First-principles data

r2SCAN predicts that AmAl₂S₄ [Cccm, orthorhombic] has a V_zz at the Al nucleus of -1.30 ×10²¹ V/m², an Al quadrupolar asymmetry parameter η_Q of 0.26, an absolute value of eQV_zz/h at the aluminum nucleus of 4.61 MHz and a highest NQR transition frequency for Al of 1.37 MHz. r2SCAN predicts that PdSr₆Ba₂ [Fm-3m, cubic] has a V_zz at the Ba nucleus of 0.00 ×10²¹ V/m², a V_zz at the Sr nucleus of -3.71 ×10²¹ V/m², a Sr quadrupolar asymmetry parameter η_Q of 0.00, an absolute value of eQV_zz/h at the strontium nucleus of 27.4 MHz, a highest NQR transition frequency for Sr of 4.56 MHz and a V_zz at the Pd nucleus of 0.00 ×10²¹ V/m². r2SCAN gives Ga₉Zr₂Mg [P4/mmm, tetragonal] a V_zz at the Mg nucleus of 0.53 ×10²¹ V/m², a Mg quadrupolar asymmetry parameter η_Q of 0.00, an absolute value of eQV_zz/h at the magnesium nucleus of 2.54 MHz, a highest NQR transition frequency for Mg of 0.763 MHz, a V_zz at the Zr nucleus of 0.20 ×10²¹ V/m² and a Zr quadrupolar asymmetry parameter η_Q of 0.00. r2SCAN+rVV10 gives Ba₂LiNaCl₆ [P2₁/c, monoclinic] a V_zz at the Na nucleus of 0.52 ×10²¹ V/m², a Na quadrupolar asymmetry parameter η_Q of 0.65, an absolute value of eQV_zz/h at the sodium nucleus of 1.31 MHz, a highest NQR transition frequency for Na of 0.700 MHz, a V_zz at the Li nucleus of -0.069 ×10²¹ V/m² and a Li quadrupolar asymmetry parameter η_Q of 0.81. r2SCAN gives Ag2HfS3 [Cmce] a V_zz at the Hf nucleus of -3.36 ×10²¹ V/m², a Hf quadrupolar asymmetry parameter η_Q of 0.94, an absolute value of eQV_zz/h at the hafnium nucleus of 273 MHz and a highest NQR transition frequency for Hf of 53.0 MHz. r2SCAN gives WNi12Ge3 [P4/mmm] a V_zz at the W nucleus of 9.78 ×10²¹ V/m² and a W quadrupolar asymmetry parameter η_Q of 0.00. r2SCAN+rVV10 gives CuK₃S₂ [R-3c, rhombohedral] a V_zz at the K nucleus of 1.42 ×10²¹ V/m², a K quadrupolar asymmetry parameter η_Q of 0.89, an absolute value of eQV_zz/h at the potassium nucleus of 2.07 MHz, a highest NQR transition frequency for K of 1.17 MHz, a V_zz at the Cu nucleus of -11.3 ×10²¹ V/m² and a Cu quadrupolar asymmetry parameter η_Q of 0.00. r2SCAN+U+rVV10 predicts that Ga₂NiCl₈ [C2/c, monoclinic] has a V_zz at the Ni nucleus of -1.11 ×10²¹ V/m², a Ni quadrupolar asymmetry parameter η_Q of 0.02, an absolute value of eQV_zz/h at the nickel nucleus of 4.36 MHz, a highest NQR transition frequency for Ni of 2.18 MHz, a V_zz at the Ga nucleus of -4.98 ×10²¹ V/m² and a Ga quadrupolar asymmetry parameter η_Q of 0.67.